Computed values

When P63/mmc LiO(0001) on I4/m Ba2CaWO6(101) is calculated with r2SCAN+rVV10 with HSE06 band edges, the valence band offset of LiO with respect to Ba2CaWO6 is 0.381 eV and the conduction band offset of LiO with respect to Ba2CaWO6 is 0.497 eV.
We ran r2SCAN+rVV10 with HSE06 band edges on the tetragonal Ca4As2O(001)/rhombohedral BaSnF6(10-10) heterojunction and found that its valence band offset of Ca4As2O with respect to BaSnF6 is 7.49 eV and its conduction band offset of Ca4As2O with respect to BaSnF6 is 1.59 eV.
We ran r2SCAN+rVV10 with HSE06 band edges on the α-CaF2(110)/cubic pyrochlore Ca2Ta2O7(110) heterojunction and found that its valence band offset of CaF2 with respect to Ca2Ta2O7 is -3.57 eV and its conduction band offset of CaF2 with respect to Ca2Ta2O7 is 2.21 eV.
When the cubic LaAlO3(110)/cubic CsPbF3(110) heterojunction is calculated with r2SCAN+rVV10 with HSE06 band edges, the valence band offset of LaAlO3 with respect to CsPbF3 is -1.31 eV and the conduction band offset of LaAlO3 with respect to CsPbF3 is 0.793 eV.
When the cubic InAs(110)/orthorhombic AlTaO4(010) heterojunction is calculated with r2SCAN+rVV10 with HSE06 band edges, the valence band offset of InAs with respect to AlTaO4 is 2.63 eV and the conduction band offset of InAs with respect to AlTaO4 is -2.06 eV.
We ran r2SCAN+rVV10 with HSE06 band edges on P63/mmc YSF(0001) on Cmcm DyCl3(001) (remark: 4f levels left out) and found that its valence band offset of YSF with respect to DyCl3 is 1.00 eV and its conduction band offset of YSF with respect to DyCl3 is -0.25 eV.
We ran r2SCAN+rVV10 with HSE06 band edges on the tetragonal AgInS2(103)/chalcopyrite CuAlTe2(103) heterojunction (remark: not checked against measurements) and found that its valence band offset of AgInS2 with respect to CuAlTe2 is -0.81 eV and its conduction band offset of AgInS2 with respect to CuAlTe2 is -1.46 eV.
When the cubic Cs2TeBr6(111)/tetragonal Bi2O2Se(101) heterojunction is calculated with r2SCAN+rVV10 with HSE06 band edges, the valence band offset of Cs2TeBr6 with respect to Bi2O2Se is -1.38 eV.
When the rhombohedral Al2O3(01-12)/SiO2(001) [I-42d] heterojunction is calculated with r2SCAN+rVV10 with HSE06 band edges, the valence band offset of Al2O3 with respect to SiO2 is 0.99 eV and the conduction band offset of Al2O3 with respect to SiO2 is 1.35 eV.
We ran r2SCAN+rVV10 with HSE06 band edges on the cubic SrF2(110)/rhombohedral SrCN2(01-12) heterojunction and found that its valence band offset of SrF2 with respect to SrCN2 is -4.81 eV and its conduction band offset of SrF2 with respect to SrCN2 is -0.147 eV.
We ran r2SCAN+rVV10 with HSE06 band edges on the monoclinic AlGa3N4(010) [wurtzite (11-20)]/rhombohedral CdCN2(01-12) heterojunction and found that its valence band offset of AlGa3N4 with respect to CdCN2 is 0.47 eV and its conduction band offset of AlGa3N4 with respect to CdCN2 is 0.60 eV.
We ran r2SCAN+rVV10 with HSE06 band edges on P-3m1 MgO2H2(0001) on C2/c SnNb2O6(100) and found that its valence band offset of MgO2H2 with respect to SnNb2O6 is -0.676 eV and its conduction band offset of MgO2H2 with respect to SnNb2O6 is 3.39 eV.